DFT results

LDA predicts that NbBTe [R-3m] has a volume of the conventional unit cell (hexagonal axes, 18 atoms) of 294.2 Å³.
PBE predicts that Y2Cu2In [P4/mbm] has a volume of the unit cell (Z = 2) of 214.2 Å³ and a volume per atom of 21.42 Å³.
rev-vdW-DF2 gives ZrRu2In [Fm-3m] a volume of the unit cell (16 atoms) of 272.7 Å³ and a volume per atom of 17.04 Å³.
r²SCAN gives Zr3In [Pm-3m] a unit-cell volume (Z = 1) of 89.04 Å³.
r²SCAN predicts that Li2ZnO2 [Cc] has a cell volume V (20 atoms) of 186.4 Å³.
PBEsol predicts that TaW2Mo [F-43m] has a unit cell volume of 256.0 Å³ and a number of formula units Z of 4.
HSE06 gives ordered Mg0.5Zn0.5S [P-4m2] a unit cell volume of 85.44 Å³ and a number of atoms in the cell of 4.
HSE06 gives CoAl3O6 [R3] a cell volume (hexagonal axes, Z = 3) of 253.5 Å³.
r²SCAN predicts that BaMgPF [P4/nmm] has a unit cell volume (8 atoms) of 177.6 Å³.
PBEsol predicts that ordered GaP0.6As0.4 [C2] has a unit cell volume of 421.2 Å³, a number of atoms in the cell of 20 and a volume per atom of 21.06 Å³.
r²SCAN predicts that MnCu5Be2 [P4/mmm] has a cell volume V (8 atoms) of 87.76 Å³.
r²SCAN gives Cu2SnBi [P-3m1] a cell volume V of 160.1 Å³ and a number of atoms in the cell of 8.
PBEsol gives TaRu2Cu [Fm-3m] a unit cell volume (Z = 4) of 223.4 Å³ and a volume per atom of 13.96 Å³.
PBE predicts that AgCuNiAl [F-43m] has a cell volume of 218.2 Å³ and a number of atoms in the cell of 16.
PBE gives double perovskite Ba2CaIrO6 (remark: not the ground state) a unit-cell volume (Z = 4) of 603.1 Å³ and a volume per atom of 15.08 Å³.
LDA gives In2Ga3As2Sb3 [R3m] a volume of the conventional unit cell (hexagonal axes, 30 atoms) of 834.7 Å³.
r²SCAN+D3(BJ) gives C38H52N2O2 [P-1] a volume of the conventional unit cell of 790.5 Å³ and a number of formula units Z of 1.
PBEsol predicts that Nb2TiVS8 [C2/m] has a conventional cell volume of 430.1 Å³ and a number of formula units Z of 2.
r²SCAN+U predicts that SnMoO4 [I41md] has a volume of the conventional unit cell of 284.4 Å³ and a number of formula units Z of 4.
r²SCAN gives BaTi5GaN2 [Cmcm] a cell volume (Z = 16) of 2722 Å³.
r²SCAN+rVV10 predicts that MgHg2Te3 [P3m1] has a volume of the conventional unit cell (6 atoms) of 205.6 Å³.
PET-OMat-S (machine-learned potential) predicts that TiZn2 [I4/mmm] has a unit-cell volume of 91.40 Å³ and a number of formula units Z of 2.
r²SCAN+U predicts that Ca6CoFe(SeO3)8 [I-4] has a unit cell volume of 1300 Å³ and a number of formula units Z of 2.
PET-OMat-S (machine-learned potential) gives TiPtSi [Pnma] a cell volume of 179.5 Å³ and a number of atoms in the cell of 12.